Si: the Si(001) surface with 1 B, 2 Cl and 3 Si added, structure c99f9a by PBEsol => net change in energy since the start -2.55 eV
HfO2: monoclinic HfO2 with 1 Al and 1 N added, and 1 Hf and 2 O removed, in charge state −2, structure 0b7e28 by PBEsol => net change in energy since the start -0.35 eV
GaN: GaN with 1 F, 1 N and 1 Si added, and 1 Ga removed, structure 7cd6f6 by PBEsol => net change in energy since the start -0.99 eV
SiC: 4H-SiC with 1 B, 2 C and 1 N added, and 1 Si removed, in charge state +1, structure 5a9776 by PBEsol => net change in energy since the start -0.07 eV
Al2O3: α-Al2O3 with 1 Mg and 2 H added, and 1 Al removed, in charge state +1, structure ad2bae by PBEsol => net change in energy since the start -0.33 eV
Ru: the Ru(0001) surface with 1 O and 2 H added, structure a32b97 by r²SCAN => net change in energy since the start -0.30 eV
MgO: MgO with 1 C and 2 O added, and 2 Mg removed, in charge state −2, structure f7ca1a by PBEsol => net change in energy since the start -0.77 eV
MoS2: monolayer MoS2 with 1 Mo, 1 O and 2 H added, structure 1a5fab by PBEsol => net change in energy since the start -0.87 eV
InP: the InP(110) surface with 2 O and 2 H added, and 3 In removed, structure 7cf95d by PBEsol => net change in energy since the start 0.57 eV